r2SCAN run on Ir3Cr [Pm-3m], at 600 K finished: cubic forces at classical thermal displacements percent of harmonic = 19, four phonon percent of heat carrying phonons scattering = 17, tunnelling percent of conductivity = 3
r2SCAN+U run on CaMg6VO8 [P4/mmm], at 300 K finished: cubic forces at classical thermal displacements percent of harmonic = 13, four phonon percent of heat carrying phonons scattering = 8
r2SCAN run on Ru4Si3 [Pnma], at 300 K finished: cubic forces at classical thermal displacements percent of harmonic = 16, four phonon percent of heat carrying phonons scattering = 9, tunnelling percent of conductivity = 17
r2SCAN+rVV10 run on In2Rb2As2O [C2/m], at 300 K finished: cubic forces at classical thermal displacements percent of harmonic = 22, four phonon percent of heat carrying phonons scattering = 13, tunnelling percent of conductivity = 6
r2SCAN run on V5S8 [C2/m], at 300 K finished: cubic forces at classical thermal displacements percent of harmonic = 17, four phonon percent of heat carrying phonons scattering = 9, tunnelling percent of conductivity = 3
r2SCAN+rVV10 run on Ba2P2Se6 [P2_1/c], at 300 K finished: cubic forces at classical thermal displacements percent of harmonic = 17, four phonon percent of heat carrying phonons scattering = 9, tunnelling percent of conductivity = 12
r2SCAN+rVV10 run on V4S9Br4 [P4/nmm], at 300 K finished: cubic forces at classical thermal displacements percent of harmonic = 17, four phonon percent of heat carrying phonons scattering = 6, tunnelling percent of conductivity = 9
r2SCAN+rVV10 run on In2CdSe4 [P-42m], at 300 K finished: cubic forces at classical thermal displacements percent of harmonic = 20, four phonon percent of heat carrying phonons scattering = 17, tunnelling percent of conductivity = 2
r2SCAN+U+rVV10 run on saltonseaite (MnNaK3Cl6), at 300 K finished: cubic forces at classical thermal displacements percent of harmonic = 27, four phonon percent of heat carrying phonons scattering = 11, tunnelling percent of conductivity = 34
r2SCAN run on MgHfO3 [R-3], at 600 K finished: cubic forces at classical thermal displacements percent of harmonic = 20, four phonon percent of heat carrying phonons scattering = 8, tunnelling percent of conductivity = 12
r2SCAN run on La8O8Te3Se [P4/mmm], at 300 K finished: cubic forces at classical thermal displacements percent of harmonic = 14, four phonon percent of heat carrying phonons scattering = 11
r2SCAN run on AuCd-type PtMo, at 300 K finished: cubic forces at classical thermal displacements percent of harmonic = 14, four phonon percent of heat carrying phonons scattering = 10, tunnelling percent of conductivity = 0.00
r2SCAN+rVV10 run on Bi3Ca8Sb3 [C2], at 600 K finished: cubic forces at classical thermal displacements percent of harmonic = 30, four phonon percent of heat carrying phonons scattering = 10, tunnelling percent of conductivity = 29
r2SCAN+U run on Co2O3H3Br [C2/m], at 300 K finished: cubic forces at classical thermal displacements percent of harmonic = 19
r2SCAN+rVV10 run on RhSeF [C2/m], at 300 K finished: cubic forces at classical thermal displacements percent of harmonic = 16, four phonon percent of heat carrying phonons scattering = 5, tunnelling percent of conductivity = 1
r2SCAN run on SrZrP2O8 [P-1], at 600 K finished: cubic forces at classical thermal displacements percent of harmonic = 19, four phonon percent of heat carrying phonons scattering = 23, tunnelling percent of conductivity = 46
r2SCAN run on Ga2Mo2C [P6_3/mmc], at 300 K finished: cubic forces at classical thermal displacements percent of harmonic = 16, four phonon percent of heat carrying phonons scattering = 10, tunnelling percent of conductivity = 1
r2SCAN+U run on La2FeSbO7 [Imma], at 600 K finished: cubic forces at classical thermal displacements percent of harmonic = 20, four phonon percent of heat carrying phonons scattering = 22, tunnelling percent of conductivity = 39
r2SCAN run on A15 Mo3Ge [Pm-3n], at 300 K finished: cubic forces at classical thermal displacements percent of harmonic = 10, four phonon percent of heat carrying phonons scattering = 4, tunnelling percent of conductivity = 2
r2SCAN+rVV10 run on Ca2SnS4 [Pnma], at 600 K finished: cubic forces at classical thermal displacements percent of harmonic = 28, four phonon percent of heat carrying phonons scattering = 15, tunnelling percent of conductivity = 17
r2SCAN run on CaSrO2 [P4/mmm], at 300 K finished: cubic forces at classical thermal displacements percent of harmonic = 14, four phonon percent of heat carrying phonons scattering = 15, tunnelling percent of conductivity = 4
r2SCAN run on InF3 [R-3c], at 300 K finished: cubic forces at classical thermal displacements percent of harmonic = 21, four phonon percent of heat carrying phonons scattering = 16, tunnelling percent of conductivity = 7
r2SCAN run on HfTi2Ni3PdAs4 [Pm], at 300 K finished: cubic forces at classical thermal displacements percent of harmonic = 18, four phonon percent of heat carrying phonons scattering = 3, tunnelling percent of conductivity = 3
r2SCAN+rVV10 run on Ca3PCl3 [Pm-3m], at 300 K finished: cubic forces at classical thermal displacements percent of harmonic = 18, four phonon percent of heat carrying phonons scattering = 25, tunnelling percent of conductivity = 5